Computed values

crystal  space group  theory  remark  result
ZrPt$_{2}$Se$_{6}$  P$\bar{3}$m1, No. 164  GFN1-xTB (tight binding)  doubtful: it relaxed to a cell whose proportions differ from the given one's by over 8%  volume of the unit cell (9 atoms) 182.3 Å³
CrO  P42/mmc  MS0  not the ground state  volume of the unit cell 46.72 Å³; number of formula units Z 2
Ni$_{2}$In$_{3}$  P$\bar{3}$m1, No. 164  PET-OMat-S (machine-learned potential)  -  volume of the unit cell (Z = 1) 90.91 Å³
Ta$_{2}$WRu  Fm$\bar{3}$m, No. 225  r²SCAN  -  volume of the unit cell 259.6 Å³; number of atoms in the cell 16
Fe$_{2}$TlTe$_{3}$  Cmcm, No. 63  PBEsol  -  volume of the unit cell (Z = 4) 603.4 Å³
ScRhBi  Pnma, No. 62  r²SCAN  -  volume of the unit cell 246.6 Å³; number of atoms in the cell 12
AsGaSe$_{2}$Te  R3m, No. 160  LDA  -  volume of the unit cell (hexagonal axes, Z = 3) 338.1 Å³; volume per atom 22.54 Å³
Na$_{2}$InGaTe$_{4}$  I$\bar{4}$2m, No. 121  r²SCAN+rVV10  -  volume of the unit cell (16 atoms) 474.9 Å³
Cs2AgInCl6 double perovskite  Fm-3m  PBEsol  -  volume of the unit cell (40 atoms) 1116 Å³; volume per atom 27.91 Å³
CrNi$_{3}$Zn$_{2}$  P4/mmm, No. 123  PBEsol  -  volume of the unit cell 67.18 Å³; number of formula units Z 1
rock-salt strontium selenide  -  r²SCAN+rVV10  -  volume of the unit cell 243.3 Å³; number of formula units Z 4
VPb$_{2}$I$_{6}$  C2/m, No. 12  r²SCAN+rVV10  -  volume of the unit cell (18 atoms) 712.8 Å³
AcAl$_{2}$  Fd$\bar{3}$m, No. 227  r²SCAN  -  volume of the unit cell (Z = 8) 584.4 Å³
GeAs$_{2}$S$_{5}$  P2$_{1}$/c, No. 14  r²SCAN+rVV10  -  volume of the unit cell 785.3 Å³; number of atoms in the cell 32
Ge$_{3}$Si  R3m, No. 160  LDA  -  volume of the unit cell (hexagonal axes) 259.3 Å³; number of atoms in the cell 12
SbAl$_{4}$PAs$_{4}$  Imm2, No. 44  PBEsol  -  volume of the unit cell 483.2 Å³; number of formula units Z 2; volume per atom 24.16 Å³
MgCdPt4Ga2  Cmmm  r²SCAN  -  volume of the unit cell 246.9 Å³; number of formula units Z 2; volume per atom 15.43 Å³
CuHg2AlSe4  I-42m  HISS  -  volume of the unit cell 401.3 Å³; number of atoms in the cell 16
CsRbS$_{2}$  Pmc2$_{1}$, No. 26  optB88-vdW  -  volume of the unit cell 255.6 Å³; number of atoms in the cell 8
IrMoO$_{6}$  Pn$\bar{3}$, No. 201  r²SCAN+U  -  volume of the unit cell (Z = 4) 401.6 Å³
PbCdSn$_{2}$S$_{4}$  C2/m, No. 12  MS-PBEl  -  volume of the unit cell 396.9 Å³; number of atoms in the cell 16
ThMnCuGe$_{2}$  P4$_{2}$/mmc, No. 131  PBE  -  volume of the unit cell (10 atoms) 181.5 Å³; volume per atom 18.15 Å³
Mo$_{4}$C  P2$_{1}$/c, No. 14  r²SCAN  -  volume of the unit cell (20 atoms) 277.2 Å³
ZrTiP2O  C2/m  PBEsol  -  volume of the unit cell (Z = 4) 331.3 Å³; volume per atom 16.56 Å³
Si$_{4}$Ge$_{3}$C  Cm, No. 8  PET-MAD-S 1.6 (machine-learned potential)  -  volume of the unit cell 290.2 Å³; number of formula units Z 2
Hf4NiAl  I422  r²SCAN+rVV10  -  volume of the unit cell 224.3 Å³; number of atoms in the cell 12; volume per atom 18.69 Å³
YHSeS  Pm, No. 6  optB88-vdW  -  volume of the unit cell 183.3 Å³; number of formula units Z 2
Hf$_{2}$Ta$_{2}$AlC$_{3}$  P6$_{3}$/mmc, No. 194  r²SCAN  -  volume of the unit cell (16 atoms) 215.0 Å³; volume per atom 13.44 Å³
chalcopyrite CuBS$_{2}$  -  r²SCAN  -  volume of the unit cell 224.9 Å³; number of atoms in the cell 16
SrLa$_{2}$MnO$_{6}$  Pc, No. 7  r²SCAN+U  -  volume of the unit cell (20 atoms) 281.8 Å³; volume per atom 14.09 Å³
Rb$_{2}$TlInTe$_{2}$  Pm, No. 6  GAM  -  volume of the unit cell (12 atoms) 568.2 Å³; volume per atom 47.35 Å³
spinel cadmium gallate  Fd$\bar{3}$m, No. 227  HSE06  -  volume of the unit cell 638.4 Å³; number of atoms in the cell 56